DFT results

[r2SCAN] AgZn₁₄Ga (Amm2, no. 38): colour CIELAB (L*) = 92, colour CIELAB (a*) = -1, colour CIELAB (b*) = -2, colour CIELAB (C*) = 2
[r²SCAN with HSE06 band edges] Li₂HfF₆ (P3̄1m, no. 162), Li self-interstitial (Liᵢ): transition level above valence band (+1/0) = 9.02 eV, transition level below conduction band (+1/0) = 0.89 eV
[r2SCAN] SrCa₂S₃ (P3̄m1, no. 164): density = 2.965 g/cm³, mean distance to the nearest neighbour = 2.892 Å, lattice constant a = 4.114 Å, lattice constant c = 10.09 Å, mean distance from the S site to its 6 nearest neighbours = 2.910 Å
[r²SCAN+rVV10] Ba₃CaY₃Te₈ (R3̄m, no. 166): permittivity at 633 nm (ε1) = 6.8, permittivity at 633 nm (ε2) = 0.53